First-principles data

Calculations on cubic AgKGeF$_6$ (F$\bar{4}$3m) with PET-MAD-S 1.6 (machine-learned potential) yield a cell volume of 592.6 Å³ and a number of formula units Z of 4.
With r²SCAN+rVV10, we obtain for Ba2ZnGeSi2 (Imm2) a volume of the unit cell (Z = 2) of 311.5 Å³ and a volume per atom of 25.96 Å³.
With PET-MAD-S 1.6 (machine-learned potential), we obtain for fluorite-type CoSi2 (Fm-3m) a cell volume (Z = 4) of 149.7 Å³.
With r2SCAN meta-GGA, we obtain for tetragonal RbCsI$_2$ (P4/mmm) a cell volume V (4 atoms) of 185.4 Å³.
With BLYP, we obtain for half-Heusler CdLiP a unit cell volume (12 atoms) of 243.6 Å³.
With r2SCAN meta-GGA, we obtain for hexagonal GaRh$_6$AcGe$_3$ (P$\bar{6}$m2) a unit cell volume of 176.7 Å³, a number of formula units Z of 1 and a volume per atom of 16.06 Å³.
Calculations on tetragonal Cs$_2$BaO$_4$ (I$\bar{4}$2d) with r2SCAN meta-GGA yield a volume of the unit cell (Z = 4) of 641.5 Å³.
With r2SCAN meta-GGA, we obtain for MgB2O4 (Pbcn) a conventional cell volume (28 atoms) of 271.9 Å³.
With r2SCAN meta-GGA, we obtain for tetragonal GaCo$_2$Ge (P4/mmm) a cell volume V of 47.28 Å³ and a number of formula units Z of 1.
With HSE06 hybrid DFT, we obtain for tetragonal Nb$_2$Ge (I4/mcm) a unit-cell volume of 202.0 Å³ and a number of atoms in the cell of 12.
With r2SCAN meta-GGA, we obtain for monoclinic CsGe (C2/c) a volume of the unit cell (Z = 16) of 1310 Å³.
Calculations on A15 Mo$_3$Ge (Pm$\bar{3}$n) with HSE06 hybrid DFT yield a volume of the unit cell (8 atoms) of 118.2 Å³.
Calculations on orthorhombic Rb$_2$SiP$_2$ (Ibam) with r²SCAN+rVV10 yield a unit cell volume of 583.4 Å³ and a number of atoms in the cell of 20.
With r2SCAN meta-GGA, we obtain for MnInGaO4 (R3m) a unit cell volume (hexagonal axes) of 251.8 Å³ and a number of formula units Z of 3.
Calculations on monoclinic Ga$_4$SiO$_8$ (C2/m) with GGA-PBEsol yield a unit cell volume of 273.7 Å³ and a number of formula units Z of 2.
With SevenNet-0+D3(BJ) (machine-learned potential), we obtain for cubic Ge$_5$SiN$_8$ (F$\bar{4}$3m) a conventional cell volume of 546.3 Å³, a number of atoms in the cell of 56 and a volume per atom of 9.756 Å³.